DFT results

At the r2SCAN+rVV10 level, Pb₄SBr₆ (Cm) shows a cell volume (22 atoms) of 671.2 Å³.